Calculated properties

Bi2InO4F (space group C2/m); HSE; cell volume V (Z = 2): 226.1 Å³
Mo2NbVSe8 (space group Pmm2); HSE06+D3(BJ); cell volume V: 230.2 Å³; number of atoms in the cell: 12